Task: estimate the r2SCAN meta-GGA result for tetragonal Cu<sub>4</sub>Ni<sub>3</sub> (space group I4/mmm).
Answer: magnetic moment 0.19 μB per atom

Task: estimate the r2SCAN+rVV10 result for monoclinic Ba<sub>3</sub>PuS<sub>9</sub>U<sub>2</sub> (space group C2/m).
Answer: magnetic moment 0.53 μB per atom

Task: estimate the GGA-PBEsol result for the (0001) surface of Er (space group P63/mmc) (8.6 Å film) (remark: doubtful).
Answer: magnetic moment 2.03 μB per atom

Q: What does r2SCAN meta-GGA give for tetragonal H<sub>2</sub>MgO<sub>4</sub>Sn (space group P4<sub>2</sub>/m)?
A: The magnetic moment is 0.00 μB per atom.

Task: estimate the GGA-PBEsol result for PdMn2B (space group Cmcm) (remark: not the ground state).
Answer: magnetic moment 0.56 μB per atom

Task: estimate the r2SCAN+U result for triclinic Fr<sub>2</sub>Np<sub>3</sub>O<sub>14</sub>Te<sub>2</sub> (space group P-1).
Answer: magnetic moment 0.00 μB per atom

Q: What does r2SCAN+rVV10 give for orthorhombic CdO<sub>4</sub>Se (space group Pmn2<sub>1</sub>)?
A: The magnetic moment is 0.00 μB per atom.

Task: estimate the r2SCANh result for triclinic Hg<sub>3</sub>Mg<sub>8</sub>TcTe<sub>12</sub> (space group P1).
Answer: magnetic moment 0.00 μB per atom

Task: estimate the r2SCAN meta-GGA result for monoclinic N<sub>4</sub>Nb<sub>3</sub> (space group C2/m).
Answer: magnetic moment 0.00 μB per atom

Task: estimate the GGA-PBEsol result for LaNi2CuZn2 (space group Cmmm).
Answer: magnetic moment 0.00 μB per atom

Task: estimate the B3LYP result for monoclinic LiO<sub>8</sub>W<sub>2</sub>Yb (space group P2/c).
Answer: magnetic moment 0.08 μB per atom

Task: estimate the GAM result for RuFeO3 (space group R3c) (remark: doubtful: the cell isn't fully relaxed).
Answer: magnetic moment 1.20 μB per atom